Computed values

| compound | functional | maximum refractive index over all polarization directions at a wavelength of 1550 nm |
|---|---|---|
| chalcopyrite BeGeAs₂ | r²SCAN+rVV10 with the gap of HSE06, with independent particles | 3.33 |